| crystal | space group | theory | unit cell volume [Å³] | number of formula units Z |
|---|---|---|---|---|
| AuIn4P2 | C2/m | DFT (PBEsol) | 326.9 | 2 |